Calculated properties

Co2Ag3Al2 [C2/m, no. 12]
functional: WC
theoretical band gap: 0.00 eV

RbFeNpN3 [P-1, no. 2]
functional: r²SCAN
distance to the next valence band of its spin: 0.15 eV